{"formula": "Co1 Hf1 Ru1 Si1", "sg": "#216", "xc": "HSEsol", "unit cell volume [Å³]": 219.2, "number of atoms in the cell": 16}
{"formula": "Ti3Cr2Ga3O", "sg": "P63/mcm", "xc": "DFT-r2SCAN", "unit-cell volume (Z = 2) [Å³]": 245.0}
{"formula": "Cr2 Mo1 N4 Nb1", "sg": "#156", "xc": "DFT-PBEsol", "cell volume V (8 atoms) [Å³]": 72.46}
{"formula": "Ca5 Sn1", "sg": "#140", "xc": "DFT-PBE", "volume of the unit cell (24 atoms) [Å³]": 907.2}
{"formula": "Nb3Mo5N8", "sg": "Cm", "xc": "PET-MAD-S 1.6 (machine-learned potential)", "volume of the conventional unit cell [Å³]": 332.7, "number of formula units Z": 2}
{"formula": "Co2WAl2", "sg": "I4/mmm", "xc": "DFT (LDA)", "unit cell volume (Z = 2) [Å³]": 128.3}
{"formula": "K1 La1 O3 Pd1", "sg": "#12", "xc": "DFT-PBE", "cell volume V [Å³]": 397.3, "number of atoms in the cell": 24}
{"formula": "ordered SnS1.5Se0.5", "sg": "#11", "xc": "PBE+D3(BJ)", "cell volume V (12 atoms) [Å³]": 278.3}
{"formula": "Heusler TiMnCo2", "sg": "Fm-3m", "xc": "DFT-r2SCAN", "conventional cell volume [Å³]": 200.0, "number of formula units Z": 4}
{"formula": "MgZnSe2", "sg": "I-42d", "xc": "PET-OMat-S (machine-learned potential)", "unit cell volume [Å³]": 404.4, "number of atoms in the cell": 16}
{"formula": "Cd1 Mg3 Te4", "sg": "#215", "xc": "r2SCAN+rVV10", "volume of the conventional unit cell [Å³]": 269.4, "number of formula units Z": 1, "volume per atom [Å³]": 33.67}
{"formula": "Au1 Ba1 Te3 Y1", "sg": "#63", "xc": "DFT-r2SCAN", "unit cell volume [Å³]": 776.3, "number of formula units Z": 4}
{"formula": "Ir1 Mg2 O4", "sg": "#74", "xc": "DFT-r2SCAN", "cell volume V [Å³]": 308.6, "number of atoms in the cell": 28}
{"formula": "Bi1 Mg1 Pt5", "sg": "#123", "xc": "DFT-r2SCAN", "unit cell volume (7 atoms) [Å³]": 123.1, "volume per atom [Å³]": 17.59}
{"formula": "Nb4 Ni1 Si1", "sg": "#124", "xc": "DFT-r2SCAN", "unit cell volume (12 atoms) [Å³]": 191.3}
{"formula": "alpha-Sc", "xc": "DFT-PBE", "volume of the conventional unit cell (2 atoms) [Å³]": 49.11}
{"formula": "Mo2 V1 W3", "sg": "#123", "xc": "DFT-PBEsol", "volume of the conventional unit cell (Z = 1) [Å³]": 90.50}
{"formula": "ZrPtNiCd", "sg": "F-43m", "xc": "MACE-MPA-0 (machine-learned potential)", "volume of the unit cell (Z = 4) [Å³]": 275.3, "volume per atom [Å³]": 17.21}
{"formula": "In1 Nb1 O4", "sg": "#65", "xc": "r2SCAN+D3(BJ)", "unit-cell volume [Å³]": 147.2, "number of formula units Z": 2, "volume per atom [Å³]": 12.27}
{"formula": "Pt2CuZn", "sg": "Pmm2", "xc": "rMS-RPBEl", "cell volume V (Z = 1) [Å³]": 55.37}
{"formula": "B1 Ru1", "sg": "#109", "xc": "DFT-r2SCAN", "unit cell volume [Å³]": 80.98, "number of formula units Z": 4}
{"formula": "B6 Eu2 Rh8 Sr1", "sg": "#69", "xc": "PBE+U", "volume of the conventional unit cell [Å³]": 959.5, "number of formula units Z": 4}
{"formula": "Lu2 O5 Si1", "sg": "#15", "xc": "DFT-r2SCAN", "unit-cell volume (32 atoms) [Å³]": 355.2}
{"formula": "Zr2SnSiO8", "sg": "I-4m2", "xc": "rigid-ion Morse (force field)", "unit-cell volume [Å³]": 292.4, "number of atoms in the cell": 24, "volume per atom [Å³]": 12.18}
{"formula": "Co3 Ga1 Mn2", "sg": "#194", "xc": "DFT-r2SCAN", "unit-cell volume [Å³]": 153.5, "number of atoms in the cell": 12, "volume per atom [Å³]": 12.79}
{"formula": "Cu1 O1 Sc1 Te1", "sg": "#129", "xc": "DFT-PBEsol", "unit cell volume [Å³]": 130.3, "number of atoms in the cell": 8}
{"formula": "Li1 Na2 S6 Y3", "sg": "#12", "xc": "DFT-PBEsol", "volume of the conventional unit cell [Å³]": 512.0, "number of atoms in the cell": 24}
{"formula": "In2GaP3", "sg": "Imm2", "xc": "DFT-PBEsol", "volume of the unit cell [Å³]": 282.2, "number of formula units Z": 2}
{"formula": "Ni3 Pt1", "sg": "#166", "xc": "DFT-PBEsol", "unit-cell volume (hexagonal axes, 12 atoms) [Å³]": 142.7}
{"formula": "Cr4 Mo3 W1", "sg": "#47", "xc": "DFT-r2SCAN", "unit cell volume [Å³]": 109.1, "number of formula units Z": 1}
{"formula": "Fe2Cr2O9", "sg": "R-3", "xc": "r2SCAN+U", "unit cell volume (hexagonal axes) [Å³]": 704.0, "number of formula units Z": 3}
{"formula": "Mo5 Ti1", "sg": "#65", "xc": "HISS", "unit-cell volume [Å³]": 183.4, "number of atoms in the cell": 12}